When FeBeLaO4 in P6_3 is calculated with r²SCAN+U, the net magnetic moment per f.u. is 0.00 μ_B.

We ran vdW-DF3-opt2 on InSe (indium monoselenide) in C2/m and found that its net magnetic moment per f.u. is 0.00 μ_B.

We ran r2SCAN on cubic Mn3Ga in Fm-3m (remark: not the ground state) and found that its net magnetic moment per f.u. is 10.89 μ_B.

We ran HSE06 on Na12Nb4O17 in P1 and found that its net magnetic moment per f.u. is 0.00 μ_B.

We ran r2SCAN on AgMg2InS4 in Pmn21 and found that its net magnetic moment per f.u. is 0.00 μ_B.

We ran HSEsol on CoLuC2 in Amm2 and found that its net magnetic moment per f.u. is 0.00 μ_B.

When RuScBa2O6 in Fm-3m is calculated with MGGAC (remark: not the ground state), the net magnetic moment per f.u. is 3.0 μ_B.

We ran LAK on β-pyrochlore Os2RbO6 (remark: in its own antiferromagnetic order) and found that its net magnetic moment per f.u. is 0.00 μ_B.

We ran r2SCAN on ZnGeS2 in P3m1 and found that its net magnetic moment per f.u. is 0.00 μ_B.

When Bi2Sn12CdPtIr11Ni in P3m1 is calculated with r2SCAN, the net magnetic moment per f.u. is 0.00 μ_B.

When PdYGe in Imm2 is calculated with r2SCAN, the net magnetic moment per f.u. is 0.00 μ_B.

We ran r2SCAN on GaScSrSiO6 in P2_1/c and found that its net magnetic moment per f.u. is 0.00 μ_B.